At the r²SCAN level, V₂Pd₃Pt in Pmm2 shows a states at the Fermi level per eV per atom of its element (V 3d) of 1.01, a states at the Fermi level per eV per atom of its element (Pd 4d) of 0.25 and a states at the Fermi level per eV per atom of its element (Pt 5d) of 0.24.

At the rVV10 level, C₂H₈N₂ in P2₁/c (P = 3 GPa) shows a calculated smallest direct gap of 4.376 eV.

At the r2SCAN+rVV10 level, MgHg2Te3 in Cmc21 shows an isochoric specific heat at 298 K of 0.179 J/(g K).

At the r²SCAN level, BaTh₂N₃ in C2/m shows a net magnetic moment of 0.00 μB/atom.

According to GGA-PBEsol, ordered In₀.₅Ga₀.₅Sb in P-4m2 has a lowest optical phonon at the zone centre (negative if imaginary) of 34.33 cm⁻¹.

At the r2SCAN+rVV10 level, KNiPS₄ in P4₂/mnm (for T = 300 K) shows a cubic forces at classical thermal displacements percent of harmonic of 17, a four phonon percent of heat carrying phonons scattering of 18 and a tunnelling percent of conductivity of 26.

At the r2SCAN+rVV10 level, Hf₃CBi₂ in Immm shows a wavelength (dip in reflectance) of 690 nm and a reflectance (dip in reflectance) of 42 %.

At the r2SCAN+U level, Co(BF₄)F in C2/c shows an electrons per atom (filled shells, Co 3d) of 7.1, a band centre from the valence band top (filled shells, Co 3d) of -2.34 eV, an electrons per atom (filled shells, B 2p) of 0.8, a band centre from the valence band top (filled shells, B 2p) of -7.44 eV, an electrons per atom (filled shells, F 2p) of 5.6 and a band centre from the valence band top (filled shells, F 2p) of -4.79 eV.

According to HSE, cobalt replacing cadmium in CdSiP₂ chalcopyrite has a zero phonon line (hole capture at charge -1) of 1.55 eV, a relaxation energy (hole capture at charge -1) of 0.20 eV, a mean phonon energy (hole capture at charge -1) of 31 meV, a lower bound on the Huang Rhys factor (hole capture at charge -1) of 6.6, a classical barrier to nonradiative capture (hole capture at charge -1) of 2.24 eV and an emission peak if radiative (hole capture at charge -1) of 1.35 eV.

At the r²SCAN level, TiPd₃In in C2/c shows a formation energy of -0.61 eV/atom.

According to HSE, AlVPd₂ in P4/mmm has a lowest optical phonon at the zone centre (negative if imaginary) of 103.7 cm⁻¹.

According to r2SCAN+U, Li₂ZnCoF₆ in R3 has a mean Bader basin volume (Li) of 2.9 Å³, a mean Bader basin volume (Zn) of 8.6 Å³, a mean Bader basin volume (Co) of 9.2 Å³ and a mean Bader basin volume (F) of 13.2 Å³.

Experimentally, PbZrO3 (Pbam) has a refractive index of 2.18 (at 589 nm, middle principal value) and a refractive index of 2.2 (at 589 nm, greatest principal value). At the r²SCAN level, PbZrO₃ in P4mm shows a refractive indices for light polarised (across c) of 2.375 and a refractive indices for light polarised (along c) of 2.314.

At the r2SCAN+rVV10 level, the (111) surface of NaCl-type TmSb (terminated by half a plane of Sb, with Tm beneath) shows a surface energy of 1.72 J/m2.

According to r2SCAN+rVV10, a neutral selenium vacancy in spinel MgSc₂Se₄ in Fd-3m (Se-rich limit) has a formation energy of 4.14 eV.

According to r²SCAN, Cu₂VTe₃ in C2/m has a states at the Fermi level of 0.29 per eV per atom.

According to r2SCAN+SOC, p-type carriers in LaAs₂P₃ in P2₁/m (remark: The undoped crystal's own electrons and holes change the coefficient by 10 μV/K or more up to 10²⁰ per cm³ at 300 K, up to 10²⁰ at 600 K and up to 10²⁰ at 900 K, and the second set's often at heavier doping and lower temperature too. Those values, of which some even have their sign reversed, hang on the overlap, and on giving electrons and holes the same relaxation time. r2SCAN can close a real gap. HSE06 gives these bands a gap of 0.09 eV) has a Seebeck coefficient at 300 K (doping 1e+18 per cm³) of 5 μV/K, a Seebeck coefficient at 300 K (doping 1e+19 per cm³) of 15 μV/K, a Seebeck coefficient at 300 K (doping 1e+20 per cm³) of 80 μV/K and a Seebeck coefficient at 300 K (doping 1e+21 per cm³) of 28 μV/K.

At the r²SCAN level, NaPdHg in Imma shows a states at the Fermi level per eV per atom of its element (Pd 4d) of 0.17 and a states at the Fermi level per eV per atom of its element (Hg 5d) of 0.016.

At the r²SCAN level, LiCaAlN₂ in P2₁/c shows a volume of 11.4 Å³/atom.

According to SCAN+rVV10, Ag3AsSe4 in P-43m has a formation energy of -0.02 eV/atom.

At the r2SCAN with HSE06 band edges level, an arsenic-on-gallium antisite in ordered In₀.₁₂₅Ga₀.₈₇₅As in F-43m (on the 24g position, fractional coordinates 0.0, 0.25, 0.25) (remark: further charges may be stable) shows a unpaired electrons (charge +1) of 1 and a unpaired electrons (charge 0) of 0.00.

According to r2SCAN+rVV10, Y₂Se₂S in Immm has a mean phonon frequency (Y) of 146 cm-1, a mean phonon frequency (Se) of 142 cm-1 and a mean phonon frequency (S) of 205 cm-1.

At the r2SCAN+rVV10 shifted to the HSE06 gap level, C4H14Cl4CuN2 in P21/c shows a refractive index at long wavelengths of 1.74, an electronic permittivity of 3.04, a refractive index at 589 nm of 1.79, a birefringence at long wavelengths of 0.021, a birefringence at 589 nm of 0.040 and a Abbe number of 15.

At the r²SCAN level, Mn₂CoSi₃ in Cmmm shows a lattice constant a of 4.934 Å, a lattice constant b of 8.284 Å, a lattice constant c of 3.938 Å, a density of 5.221 g/cm³, a mean distance to the nearest neighbour of 2.412 Å and a shortest distance from Co to its first shell of neighbours of 2.410 Å.